Simulation summary

crystal & space group & system & functional & remark & result \\
\hline
(101) Mo$_{2}$Tc surface & No. 139 & - & r2SCAN+rVV10 & - & work function φ 3.92 eV \\
CoMnTeO$_{6}$ & No. 102 & - & r2SCAN+U & - & effective density of states at the valence band edge at 300 K 2.9e+20 per cm³; separation of the two highest valence bands in the VBM spin channel 0.00 eV; separation of the valence-band edges of the two spin channels 0.04 eV \\
ordered Zn$_{0.5}$Cd$_{0.5}$S$_{0.25}$Te$_{0.75}$ & No. 35 & - & PET-OMat-S (machine-learned potential) & - & volume per atom 30.2 Å^3/atom \\
Er$_{2}$CdGe$_{2}$ & No. 127 & - & r2SCAN & - & average Bader volume per Er atom 17.0 Å^3; average Bader volume per Cd atom 24.7 Å^3; average Bader volume per Ge atom 24.6 Å^3 \\
Ti$_{5}$Sb & No. 65 & - & PET-MAD-S 1.6 (machine-learned potential) & without LO-TO splitting & highest Γ-point phonon frequency 251 cm-1 \\
FrPuSbO$_{6}$ & No. 74 & - & r2SCAN+U & - & magnitude of the Pu spin magnetic moment with spin-orbit coupling 1.97 Bohr magnetons \\
YCu$_{2}$ScO$_{4}$ & No. 164 & positive charge carriers (holes) & HSE06 + SOC & - & Seebeck coefficient S at T = 600 K and doping concentration 1e+18 cm⁻³ 841 μV/K; Seebeck coefficient S at T = 600 K and doping concentration 1e+19 cm⁻³ 642 μV/K; Seebeck coefficient S at T = 600 K and doping concentration 1e+20 cm⁻³ 444 μV/K; Seebeck coefficient S at T = 600 K and doping concentration 1e+21 cm⁻³ 246 μV/K \\
Fddd InOF(100)/Cmcm Ca$_{3}$VN$_{3}$(001) stack & - & - & r2SCAN+rVV10 with HSE06 band edges & - & valence band step from Ca$_{3}$VN$_{3}$ to InOF -3.24 eV; conduction band step from Ca$_{3}$VN$_{3}$ to InOF -2.00 eV \\
Sr$_{2}$LaPt$_{4}$Ga$_{3}$ & No. 115 & - & r2SCAN & - & lightness in the CIE L*a*b* color space 77; CIELAB red-green coordinate a* -3; yellowness (b*) 10; CIELAB chroma C* 11 \\
copper phosphate (Cu$_{3}$(PO$_{4}$)$_{2}$) & No. 2 & - & r2SCAN & - & E above hull 0.0 meV atom⁻¹; cohesive energy E$_{c}$ 4.84 eV/atom; ρ 4.44 g/cc \\
NdVO$_{3}$ & No. 221 & - & PBEsol+DMFT & - & largest local d moment surviving at long times in the paramagnet 1.416 Bohr magnetons; largest instantaneous d-shell magnetic moment 1.990 Bohr magnetons; m*/m$_{band}$ 3.504 \\
Pb$_{3}$Sc$_{4}$O$_{12}$ & No. 2 & reaction: release_O2 & the RPA on a reaction (on r2SCAN's orbitals, with some energies from r2SCAN) & from its rivals and with the correction of another form of a product & energy required to liberate one O$_{2}$ molecule at the RPA level 0.50 eV per molecule \\
Zn$_{3}$BeSe$_{4}$ & No. 215 & antisite Be on the Zn sublattice, in the growth that favours it most & r2SCAN with HSE06 band edges & - & defect formation energy with E$_{F}$ halfway between the VBM and CBM 0.08 eV \\
CuAu$_{3}$Zn & No. 15 & - & r2SCAN & - & N(E$_{F}$) with SOC 0.26 per eV per atom \\
VF$_{3}$·3H$_{2}$O & No. 160 & - & r2SCAN+U+rVV10 & - & mean force-constant self-term for V 414 N/m; mean force-constant self-term for O 581 N/m; mean force-constant self-term for H 246 N/m; mean force-constant self-term for F 110 N/m \\
AcMoO$_{4}$Br & No. 12 & - & r2SCAN & - & number of electrons in occupied 6d states per Ac atom 1.0; Ac 6d-band center vs. VBM (occupied states) -3.35 eV; number of electrons in occupied 5f states per Ac atom 0.4; Ac 5f-band center vs. VBM (occupied states) -2.71 eV; number of electrons in occupied 4d states per Mo atom 3.4; Mo 4d-band center vs. VBM (occupied states) -5.05 eV \\
GaAl$_{2}$C & No. 194 & - & phonons alone in r2SCAN, at 300 K & - & electron mean free path λ at 300 K (r2SCAN, with any SOC correction) 9.7 nm; phonon-limited electrical resistivity at 300 K 18.65 μΩ-cm \\
amorphous Ga–Sn–Zn–O (15.1 at.% Ga, 15.1 at.% Sn, 8.5 at.% Zn and 61.3 at.% O) & - & - & r2SCAN+rVV10 & a learned potential made the glass & dielectric constant (electronic part) 4.04; zero-frequency dielectric constant 14.0 \\
Ba3SiI2 & Fddd & - & r2SCAN & - & K$_{0}$ 20 GPa \\
Y$_{2}$CoSi$_{3}$ & No. 191 & - & r2SCAN & - & ω$_{p}$ 3.19 eV; square root of the mean-square Fermi velocity 3.93 ×10⁵ m/s; ρ·λ 20.2 ×10⁻¹⁶ Ω m²; lowest Drude plasma frequency 3.01 eV; largest principal plasma frequency 3.52 eV; best-axis ρλ 15.7 ×10⁻¹⁶ Ω m² \\
Ru$_{5}$Ga$_{4}$Ge & No. 123 & - & r2SCAN & - & V$_{zz}$(Ge) -0.81 ×10²¹ V/m²; germanium electric field gradient (EFG) asymmetry parameter 0.00; absolute value of eQV_zz/h at the germanium nucleus 3.82 MHz; frequency of the uppermost Ge NQR line 0.636 MHz \\
Ag$_{2}$MgGeS$_{4}$ & No. 121 & temperature: 900, bands: hse06, carriers: holes, doping: 19 & AMSET without the carriers' screening of phonons (r2SCAN's bands fitted to HSE06's, with spin-orbit coupling) & - & AMSET thermopower at 900 K for 10¹⁹ cm⁻³ hole doping 568 μV/K; maximum p-type power factor at 900 K from AMSET 8.9 μW/(cm K²); p-type PF_max (AMSET, best axis, 900 K) 11.0 μW/(cm K²); AMSET p-type PF_best/PF_worst at 900 K and the optimal doping for the best axis 2.2; figure of merit zT at 900 K and optimal hole doping, using an assumed value of κ$_{l}$ 0.59 \\
CrV$_{2}$MoO$_{6}$ & No. 146 & -2.4% biaxial strain in the (0001) plane & r2SCAN & doubtful & magnetic moment 0.08 μB per atom \\
Ca$_{2}$NiAl$_{3}$ & No. 194 & - & r2SCAN & - & unscreened Drude ħω_p 3.44 eV; smallest eigenvalue of the unscreened plasma frequency tensor 2.81 eV; first (lowest) plasmon energy 13.33 eV; plasmonic quality factor −ε$_{1}$/ε$_{2}$ at 633 nm 0.15; solar-weighted absorptance of an optically thick sample 42 %; daylight transmittance of a 10 nm film 25 % \\
vanadium disulfide (VS$_{2}$) & No. 136 & - & PBEsol+DMFT & - & largest local d moment surviving at long times in the paramagnet 0.459 Bohr magnetons; largest instantaneous d-shell magnetic moment 1.855 Bohr magnetons; m*/m$_{band}$ 1.406 \\
CsZnP & No. 187 & -0.8% uniaxial strain along [1-100] & r2SCAN+D3(BJ) & - & hole effective mass (harmonic mean over directions) 0.284 m_e; total energy per atom referenced to zero strain 0.546 meV atom⁻¹; applied uniaxial stress (σ > 0 for tension) -0.774 GPa \\
(011) Ag$_{2}$BiCuO$_{4}$ surface & No. 1 & - & r2SCAN & - & surface energy σ 0.69 J m⁻² \\
Cs$_{3}$CdIn$_{3}$Br$_{8}$ & No. 166 & - & r2SCAN+rVV10 & - & volume per atom 41.8 Å^3/atom \\
Pm$\bar{3}$m AuZn(100) grown on P6$_{3}$/mmc BaAgP(10$\bar{1}$0), lattice match 2 & - & - & r2SCAN+rVV10 & - & closest atomic contact across the interface 2.53 Å; interface dipole barrier 0.629 eV \\
La$_{2}$Au$_{6}$Al & No. 164 & -1.6% uniaxial strain along [0001] & MACE-MPA-0 (machine-learned potential) & - & volume per atom 22.2 Å^3/atom \\
InTi$_{4}$N$_{2}$S & No. 187 & - & r2SCAN & - & R at λ = 450 nm 48 %; R at λ = 550 nm 54 %; R at λ = 633 nm 56 %; R at λ = 650 nm 57 % \\
amorphous Al$_{2}$SiO$_{5}$ & - & electrons trapped by the film itself, mean over sites & r2SCAN & the same calculation in HSE06 failed its lab check; a learned potential made the glass & (−/0) acceptor level above the valence band 4.79 eV; (2−/−) double acceptor level above the valence band 4.09 eV; (2−/0) transition level above the valence band 4.44 eV \\